| Compound | Space group | Method | Result |
|---|---|---|---|
| YAg2NaCl6 | R-3, no. 148 | r2SCAN+rVV10 | unit cell volume (hexagonal axes) 749.1 Å³; number of atoms in the cell 30 |
| Cu3BiK2F12 | R-3m, no. 166 | r2SCAN | volume of the conventional unit cell (hexagonal axes, 54 atoms) 765.7 Å³; volume per atom 14.18 Å³ |
| Al6GaIn3As6Sb4 | C2, no. 5 | r2SCAN | unit cell volume 1083 Å³; number of formula units Z 2 |
| TaTiSb | I4/mmm, no. 139 | PBEsol | volume of the unit cell 227.6 Å³; number of formula units Z 4; volume per atom 18.96 Å³ |
| In4CdHgSe8 | F-43m, no. 216 | r2SCAN | unit cell volume (56 atoms) 1504 Å³ |
| La2Ta2O7Br2 | C2/m | HSE06 | volume of the conventional unit cell (26 atoms) 404.0 Å³ |
| NiSrS2O | Cmcm, no. 63 | r2SCAN | unit cell volume (Z = 4) 342.7 Å³ |
| GaAlCr6N2 | Fm-3m, no. 225 | PET-OMat-S (machine-learned potential) | unit cell volume (40 atoms) 450.6 Å³ |
| Ru4GeSi3 | R3 | PBEsol | cell volume (hexagonal axes) 317.5 Å³; number of formula units Z 3; volume per atom 13.23 Å³ |
| NbHf3N4 | Pm-3m, no. 221 | PBEsol | cell volume (8 atoms) 89.21 Å³ |
| NaK2As | Cmcm, no. 63 | HSE06 | cell volume 549.3 Å³; number of formula units Z 4 |
| CaPtAl2 | R3m | r2SCAN | cell volume V (hexagonal axes) 257.3 Å³; number of formula units Z 3 |
| PtCo | Pm-3m, no. 221 | PBEsol | unit cell volume 26.16 Å³; number of atoms in the cell 2 |
| HgGeTe | C2/m, no. 12 | PBEsol | volume of the conventional unit cell 343.8 Å³; number of atoms in the cell 12 |
| GaAuBa4 | P4/mmm, no. 123 | SG4 | unit cell volume 242.3 Å³; number of atoms in the cell 6 |
| CoTi | Pm-3m | LAK | volume of the unit cell 28.30 Å³; number of atoms in the cell 2 |
| Al6Ni3Co2 | P4/mmm, no. 123 | r2SCAN | cell volume 138.1 Å³; number of formula units Z 1 |
| aluminium monoselenide | P6_3/mmc, no. 194 | r2SCAN+D3(BJ) | unit cell volume (Z = 2) 93.93 Å³ |
| PdIr3Fe4 | Pmmm, no. 47 | r2SCAN | cell volume V (Z = 1) 107.4 Å³ |
| GeScGaSe4 | I-4m2, no. 119 | PBE | unit cell volume (Z = 2) 324.6 Å³; volume per atom 23.18 Å³ |
| VSi | Fm-3m | SevenNet-0 (machine-learned potential) | unit-cell volume 117.8 Å³; number of atoms in the cell 8; volume per atom 14.72 Å³ |
| Ba2AsSbS6 | Fm-3m, no. 225 | LDA | unit cell volume 937.1 Å³; number of formula units Z 4 |
| Co5Pd3 | R3m | PBEsol | cell volume V (hexagonal axes) 292.9 Å³; number of atoms in the cell 24 |
| RuCoTc2 | Cmcm, no. 63 | r2SCAN | unit-cell volume (16 atoms) 206.6 Å³; volume per atom 12.91 Å³ |